* K2CuPu3O12 (space group C2/m): r2SCAN meta-GGA hole effective mass along [100] 0.93 mₑ, m*h,b 2.4 mₑ
* K2NaBiF6 (space group P21/c, #14): r2SCAN meta-GGA m*h,b 7.3 mₑ, hole effective mass at 8 degrees from the crystallographic c direction 13 mₑ, m* of holes at 8° from the normal to (100) 16 mₑ
* Li2MnCl6 (space group P21/c, #14): r2SCAN+U m*h,b 8.0 mₑ, m* of holes at 18° from the normal to (100) 14 mₑ, hole effective mass at 18 degrees from the crystallographic c direction 38 mₑ
* mullite-type PbAlO(BO3): r2SCAN meta-GGA mh* (∥ c) 0.77 mₑ, m*h,b 1.6 mₑ, hole effective mass along [100] 2.3 mₑ
* CdNi2TeO6 (space group R3, #146): r2SCAN+U mh* (ab plane) 4.8 mₑ, mh* (∥ c) 11 mₑ
* Li2SrUTe4 (space group P2/m, #10): r2SCAN+rVV10 m*h,b 0.77 mₑ, hole eff. mass (4° from [10−1]) 4.3 mₑ, hole eff. mass (7° from [101]) 12 mₑ
* Ba4OSe2S (space group Imma, #74): r2SCAN+rVV10 hole effective mass along [100] 0.59 mₑ, m*h,b 1.4 mₑ, mh* (∥ c) 3.6 mₑ
* Cs2CuAuBr2Cl4 (space group I4/mmm, #139): r2SCAN+rVV10 mh* (ab plane) 0.31 mₑ, mh* (∥ c) 0.85 mₑ
* AsSeBr (space group P21/m, #11): r2SCAN+rVV10 m*h,b 0.83 mₑ, hole eff. mass (9° from [101]) 1.1 mₑ, hole eff. mass (12° from [10−1]) 2.9 mₑ
* MnFe2(PO4)3 (space group Pm, #6): r2SCAN+U m*h,b 0.65 mₑ, hole effective mass along [100] 5.8 mₑ
* C15H10F6S2 (space group P-1, #2): r2SCAN+rVV10 hole eff. mass (2° from [1−1−1]) 4.3 mₑ
* Gd5Ru2O12 (space group C2/m, #12): r2SCAN meta-GGA mh* (∥ c) 2.5 mₑ, m*h,b 2.6 mₑ
* Cs2Co3S4 (space group Ibam): r2SCAN meta-GGA hole effective mass along [100] 1.2 mₑ, m*h,b 1.9 mₑ
* Rb3YCl6 (space group C2/c, #15): r2SCAN+rVV10 mh* (∥ c) 3.2 mₑ, m*h,b 12 mₑ
* TlPdScCl6 (space group P312, #149): r2SCAN+rVV10 mh* (ab plane) 3.9 mₑ, mh* (∥ c) 3.1 mₑ
* Cr2TiS4 (space group Cm): r2SCAN meta-GGA m*h,b 0.50 mₑ, hole eff. mass (22° from [10−1]) 1.1 mₑ, hole eff. mass (21° from [101]) 2.2 mₑ